First-principles data

Formula; Space group; Theory; Mean longitudinal polar phonon [meV]
BaSr3Si2; Pmc21; r2SCAN; 23
K2PdP2; Cmcm; r2SCAN+rVV10 and r2SCAN; 19